* Sc4MgIr2Ga (space group R-3m): r2SCAN Fermi-level density of states g(E_F) in the presence of SOC 0.52 per eV per atom
* 2D layered perovskite caesium antimony iodide: revPBE ΔE_f -0.91 eV atom⁻¹